MoFe₄Ru [F4̄3m]
functional: r2SCAN
unit cell volume (24 atoms): 302.6 Å³